Calculated properties

PET-MAD-S 1.6 (machine-learned potential) run on Hf (Fm-3m) finished: energy per atom referenced to the R-3m structure = 48.81 meV/atom